* niobium(V) oxynitride in P2_1/m: r²SCAN shifted to the HSE06 gap n at 589 nm along the indicatrix axis 43° from the crystallographic c axis 2.98, refractive index n_b at 589 nm 3.12, principal refractive index at 589 nm (27° from a) 3.36
* C6H26As2Mn3N8S6 in P-1: r²SCAN+rVV10 shifted to the HSE06 gap principal refractive index at 589 nm (18° from a) 1.94, real part of the refractive index at 589 nm with the electric field 54° off the b axis 2.04, real part of the refractive index at 589 nm with the electric field 40° off the b axis 2.09